DFT results

## Hf3ZrV2Re6 (P3m1)
SevenNet-l3i5 (machine-learned potential) results
cell volume V (12 atoms): 206.8 Å³